Computed values

r2SCAN+rVV10 gives BiZrO4 (P-1) a unit-cell volume of 313.2 Å³, a number of formula units Z of 4 and a volume per atom of 13.05 Å³.
rVV10 gives CuSnSb (P3m1) a unit cell volume (3 atoms) of 74.36 Å³.
GGA-PBEsol predicts that Hg4STe3 (P-43m) has a unit cell volume of 258.3 Å³ and a number of formula units Z of 1.
r2SCAN+rVV10 predicts that NiTeSe2 (P21) has a conventional cell volume (Z = 2) of 186.0 Å³ and a volume per atom of 23.25 Å³.
GGA-PBE gives InGaS$_3$ (Cm) a volume of the conventional unit cell of 252.3 Å³ and a number of atoms in the cell of 10.
MACE-MPA-0+D3(BJ) (machine-learned potential) predicts that MgZn$_5$S$_2$Se$_4$ (Cm) has a unit cell volume of 533.5 Å³ and a number of formula units Z of 2.
r2SCAN+D3(BJ) gives CsTl2NbTe4 (I-42m) a cell volume V of 627.3 Å³, a number of atoms in the cell of 16 and a volume per atom of 39.21 Å³.
r²SCAN predicts that BaNiGe (P2$_1$3) has a unit-cell volume of 283.0 Å³ and a number of formula units Z of 4.
HSE gives SrCa$_2$NP (P4/mmm) a volume of the conventional unit cell of 112.2 Å³, a number of formula units Z of 1 and a volume per atom of 22.44 Å³.
r²SCAN gives Cs$_2$Au$_2$Sn (I-42d) a unit cell volume (20 atoms) of 753.8 Å³.
HSE gives SrMg2Ta2O8 (R3m) a conventional cell volume (hexagonal axes) of 545.1 Å³ and a number of formula units Z of 3.
Stillinger-Weber (force field) gives Zn3HgS2Se2 (C2) a unit cell volume of 362.4 Å³, a number of atoms in the cell of 16 and a volume per atom of 22.65 Å³.
SCAN+rVV10 predicts that CsSiH$_3$ (P2$_1$/m) has a unit cell volume (Z = 2) of 203.3 Å³.
GGA-PBEsol predicts that CsCrF3 (C2/m) has a cell volume V of 387.7 Å³ and a number of atoms in the cell of 20.
MACE-MPA-0 (machine-learned potential) gives RbBeAs (P-6m2) a volume of the conventional unit cell (3 atoms) of 75.42 Å³.
GGA-PBE gives In$_2$GaAlAs$_3$P (Pmm2) a unit cell volume of 205.4 Å³ and a number of atoms in the cell of 8.
GGA-PBE predicts that Al$_4$As$_3$P (Pm) has a volume of the unit cell (8 atoms) of 182.4 Å³.
r²SCAN gives IrP3O9 (P-1) a unit cell volume of 362.4 Å³, a number of atoms in the cell of 26 and a volume per atom of 13.94 Å³.
r²SCAN gives La$_8$FeCu$_2$ (C2/m) a volume of the conventional unit cell (22 atoms) of 687.3 Å³ and a volume per atom of 31.24 Å³.
HSE predicts that MgHgF$_4$ (Cmmm) has a volume of the conventional unit cell (12 atoms) of 166.7 Å³.
r2SCAN+SOC predicts that YbPdCu$_4$ (F-43m) has a volume of the conventional unit cell (Z = 4) of 340.6 Å³.
r²SCAN gives YAu$_2$ (Cmcm) a volume of the conventional unit cell of 255.1 Å³ and a number of formula units Z of 4.
r2SCAN+rVV10 predicts that In$_8$Te$_2$Se$_3$S$_3$ (P3m1) has a unit cell volume of 474.6 Å³ and a number of formula units Z of 1.
PBEsol+D3(BJ) gives wurtzite gallium monophosphide a unit-cell volume of 79.92 Å³ and a number of atoms in the cell of 4.
r2SCAN+D3(BJ)-ATM predicts that Ta$_2$MoW$_3$ (Cmmm) has a volume of the unit cell of 196.0 Å³ and a number of formula units Z of 2.
GGA-PBEsol predicts that CaPtS$_3$ (P6$_3$/mmc) has a volume of the unit cell of 211.9 Å³ and a number of atoms in the cell of 10.
r2SCAN+U predicts that Fe$_8$Si$_3$O$_{16}$ (Cm) has a cell volume V of 556.2 Å³ and a number of formula units Z of 2.
r²SCAN predicts that AlPO4 (I-4) has a volume of the conventional unit cell (Z = 2) of 184.5 Å³ and a volume per atom of 15.38 Å³.
r²SCAN predicts that CaMn2As2 (P-3m1) has a volume of the unit cell (Z = 1) of 107.7 Å³ and a volume per atom of 21.54 Å³.
r²SCAN predicts that MgBeSnPbP$_4$ (Ama2) has a unit cell volume (32 atoms) of 734.1 Å³ and a volume per atom of 22.94 Å³.
GGA-PBEsol predicts that KTlSc4Te8 (C2/m) has a cell volume of 930.2 Å³ and a number of atoms in the cell of 28.
r²SCAN predicts that TiPdAuZn (F-43m) has a conventional cell volume of 247.2 Å³ and a number of atoms in the cell of 16.